First-principles data

MgTiF6 in Fm-3m | PBEsol | min. optical phonon freq. at Γ (imag. as negative) 13.99 cm⁻¹ | direction-averaged optical dielectric constant 2.231 | direction-averaged n(0) 1.494 | refractive index difference n$_e$ − n$_o$ 0.000
K$_2$SrCd$_2$S$_4$ in C2/m, at the lattice parameters of K$_2$SrZn$_2$S$_4$ | r2SCAN | min. optical phonon freq. at Γ (imag. as negative) 49.17 cm⁻¹
MnFe$_8$Pt$_3$ in Pmmm | r2SCAN (remark: not the ground state; doubtful: it relaxed to a cell whose proportions differ from the given one's by over 8%) | min. optical phonon freq. at Γ (imag. as negative) 75.34 cm⁻¹
Sc$_9$Hf$_2$Zr in Immm, -1.5% axial strain in the [010] direction | r2SCAN | min. optical phonon freq. at Γ (imag. as negative) 72.48 cm⁻¹
AgIn$_2$AsS$_2$ in I$\bar{4}$m2, P = 1 GPa | LDA | min. optical phonon freq. at Γ (imag. as negative) 35.09 cm⁻¹
Cs2LiAlF6 in P-3m1, on the lattice of Cs2LiRhF6 | PBEsol | min. optical phonon freq. at Γ (imag. as negative) 33.76 cm⁻¹ | direction-averaged optical dielectric constant 2.179 | direction-averaged n(0) 1.476 | refractive index difference n$_e$ − n$_o$ -0.017
Pb2SeTe in Pmm2, +0.8% uniaxial strain along [010] | r2SCAN | min. optical phonon freq. at Γ (imag. as negative) -50.05 cm⁻¹
Co3CuAl2 in P4mm, +1.5% biaxial strain in the (001) plane | PBEsol | min. optical phonon freq. at Γ (imag. as negative) 140.8 cm⁻¹